DFT results

Q: What does rVV10 give for GaI4In3Se4 (P1, no. 1)?
A: The volume of the unit cell is 411.0 Å³, the number of formula units Z is 1 and the volume per atom is 34.25 Å³.

Q: What does r2SCAN give for silver tetrathiophosphate (Pmn21, no. 31)?
A: The volume of the unit cell (Z = 2) is 343.7 Å³.

Task: estimate the PET-MAD-S 1.6 (machine-learned potential) result for Al4Ir5Li (P4/mmm, no. 123).
Answer: unit-cell volume 131.9 Å³ and number of atoms in the cell 10

Q: What does r2SCAN give for cubic LaTiO3 (Pm-3m)?
A: The unit cell volume is 60.85 Å³ and the number of formula units Z is 1.